DFT results

| Formula | Symmetry | Functional | Remark | Result |
|---|---|---|---|---|
| K₂Ge₃O₇ | C2/c | HSE06 hybrid DFT | - | theoretical band gap 4.4 eV |
| CsHg₂ | Imma | DFT (PBEsol) | - | volumetric mass density 8.36 g/cm^3; DOS at the Fermi level 0.65 per eV per atom |
| TiVGe | I4/mmm | r2SCAN meta-GGA | - | modulus of rigidity 66 GPa; Young's modulus 175 GPa |
| In₂GaSb₂Bi | Imm2 | DFT (PBEsol) | - | minimum optical phonon frequency ω_min at the Γ point (imaginary modes negative) 26.68 cm⁻¹ |
| Pt₂AuGa | P4/mmm | r2SCAN meta-GGA | - | total magnetic moment per atom 0.0 μB/atom |
| ScYGaN₃ | P3m1 | DFT (PBE) | - | E_form -1.1 eV per atom |
| 1T-LiTiS2 | P-3m1 | r2SCAN meta-GGA | doubtful | electrical resistivity at 300 K 132 μΩ cm |
| perovskite caesium cadmium fluoride | - | LDA+SOC | - | me* 0.39 m₀ |
| Li2TaNbO6 | R3 | r2SCAN+rVV10 | - | volumetric mass density 6.11 g/cm^3; energy relative to the most stable decomposition products 2 meV per atom; atomization energy per atom 6.45 eV per atom |
| Zn₂PoO₃Cl₂ | Pnma | r2SCAN+rVV10 | - | mean atomic volume 17 Å^3/atom |
| SrGaSi | P-6m2 | PBEsol with the coupling to phonons | - | electronic heat capacity coefficient γel 7.49 mJ/(mol K²) |
| Rb2GaBiH2 | Imm2 | r2SCAN+rVV10 | - | theoretical Kane energy at the minimum direct band gap 0.42 eV; theoretical blueshift of the optical absorption onset from the electronic band gap 0.17 eV |
| CsZnAs | P6₃/mmc | HSE06 hybrid DFT | - | theoretical minimum vertical gap between the valence and conduction bands 1.15 eV |
| Ba4ZnTiTa2O12 | P4/mmm | r2SCAN meta-GGA | - | energy separation to the next band at the valence band maximum 0.78 eV; minimum energy separation to the next conduction band for states near the CBM 0.72 eV; smallest separation ΔE_min to the next band for near-edge hole states 0.07 eV; energy of the lowest opposite-spin conduction state above the conduction band minimum 0.00 eV; absolute VBM offset between spin channels 0.00 eV |
| KMg₂PCl₂ | P-3m1 | r2SCAN+rVV10 | - | mean atomic volume 26 Å^3/atom |
| ScIr₂Ga | Fm-3m | DFT (PBE) | - | volumetric mass density 13.51 g/cm^3; energy relative to the most stable decomposition products -64 meV per atom; atomization energy per atom 6.13 eV per atom; DOS at the Fermi level 0.09 per eV per atom |
| FeOCl-type zirconium chloronitride | - | derived from perturbation theory for the dielectric response (r2SCAN) | - | largest principal refractive index 2.41; largest principal Born effective charge of Zr 6.27 e |
| NaCuIn₂S₄ | I-42m | r2SCAN meta-GGA | - | E_form -0.8 eV per atom |
| NaAlTiO₄ | P-6 | HSE06 hybrid DFT | - | theoretical band gap 3.9 eV |
| ZrNi₂Si₂ | I4/mmm | DFT (PBEsol) | - | density of states within about 0.2 eV of the Fermi energy 0.583 states/eV per atom; VRH shear modulus G 88.16 GPa; Young's modulus (Voigt–Reuss–Hill average) 228.3 GPa; stiffness matrix element C11 278.0 GPa; stiffness matrix element C12 112.5 GPa; stiffness matrix element C13 150.2 GPa |
| Y₂Pd₂Cd | P4/mbm | BEEF-vdW | - | total magnetic moment per atom 0.0 μB/atom |
| CsTl(IO₃)₂ | R3m | HSE06 hybrid DFT | - | theoretical band gap 4.1 eV |
| Bi₄SnTe₇ | P-3m1 | optB86b-vdW | - | total magnetic moment per atom 0.0 μB/atom |
| K₂SiSb₂ | Ibam | r2SCAN+rVV10 | - | total magnetic moment per atom 0.0 μB/atom |